Task: estimate the r2SCAN+rVV10 result for LaBiSe3 (space group P21/m).
Answer: theoretical least direct gap slope with log volume -1.18 eV and hydrostatic bulk modulus 54.1 GPa

Q: What does DFT-r2SCAN give for monoclinic MgCuBiS3 (space group P21/m, #11)?
A: The theoretical least direct gap slope with log volume is -7.53 eV and the hydrostatic bulk modulus is 54.7 GPa.

Task: estimate the DFT-r2SCAN result for triclinic MoCuO4 (space group P-1, #2).
Answer: theoretical least direct gap slope with log volume 2.36 eV, log moment slope with log volume 0.11 and hydrostatic bulk modulus 57.1 GPa
When MoCuO4 (P-1) is measured, the bulk modulus is 62 GPa (α, powder, third-order Birch-Murnaghan fit, B0' = 5.1, high-pressure XRD).

Q: What does r2SCAN+U give for monoclinic NbMnLaCaO6 (space group Pc, #7)?
A: The theoretical least direct gap slope with log volume is 6.84 eV, the log moment slope with log volume is 0.10 and the hydrostatic bulk modulus is 150 GPa.

Q: What does DFT-r2SCAN give for orthorhombic Ga2Sr3N4 (space group Pnna, #52)?
A: The theoretical least direct gap slope with log volume is -4.72 eV and the hydrostatic bulk modulus is 88.5 GPa.